{"formula": "InHg3AsSF4", "sg": "P3m1", "xc": "r²SCAN", "unit-cell volume (Z = 1) [Å³]": 215.9}
{"formula": "corundum-type Ti2O3", "sg": "R-3c", "xc": "GGA-PBEsol", "unit cell volume (hexagonal axes) [Å³]": 304.3, "number of atoms in the cell": 30}
{"formula": "GaCo4Mg3", "sg": "P4/mmm", "xc": "GGA-PBEsol", "cell volume V [Å³]": 103.0, "number of formula units Z": 1}
{"formula": "PNO", "sg": "I212121", "xc": "r²SCAN+D3(BJ)", "unit cell volume (12 atoms) [Å³]": 145.3}
{"formula": "TlSmSe2", "sg": "R-3m", "xc": "GGA-PBEsol", "unit cell volume (hexagonal axes) [Å³]": 345.4, "number of formula units Z": 3}
{"formula": "Cr2Nb2VTi2", "sg": "C2/m", "xc": "r²SCAN", "cell volume V (14 atoms) [Å³]": 210.2}
{"formula": "ZnPt2Zr", "sg": "Fm-3m", "xc": "optB88-vdW", "cell volume V [Å³]": 271.0, "number of atoms in the cell": 16}
{"formula": "SnCuO2", "sg": "P4mm", "xc": "PBE+D3(BJ)", "unit cell volume (Z = 1) [Å³]": 60.35}
{"formula": "FeHfTe", "sg": "F-43m", "xc": "r²SCAN+rVV10", "conventional cell volume [Å³]": 215.8, "number of atoms in the cell": 12}
{"formula": "K2GeSe3", "sg": "P-1", "xc": "r²SCAN+rVV10", "unit cell volume (12 atoms) [Å³]": 368.6}
{"formula": "M-type TaLuO4", "xc": "GGA-PBEsol", "unit cell volume (Z = 4) [Å³]": 280.9, "volume per atom [Å³]": 11.70}
{"formula": "Bi2SnBe", "sg": "P3m1", "xc": "r²SCAN+rVV10", "volume of the conventional unit cell (80 atoms) [Å³]": 2270}
{"formula": "CoNiSi4", "sg": "P4/mmm", "xc": "GGA-PBE", "unit-cell volume (Z = 1) [Å³]": 77.97, "volume per atom [Å³]": 13.00}
{"formula": "MnLa2H7", "sg": "R-3m", "xc": "r²SCAN", "conventional cell volume (hexagonal axes, 30 atoms) [Å³]": 435.9}
{"formula": "SnLiCsS2", "sg": "C2/m", "xc": "r²SCAN", "volume of the conventional unit cell [Å³]": 579.0, "number of atoms in the cell": 20, "volume per atom [Å³]": 28.95}
{"formula": "Au", "xc": "GGA-PBE", "cell volume [Å³]": 71.93, "number of atoms in the cell": 4}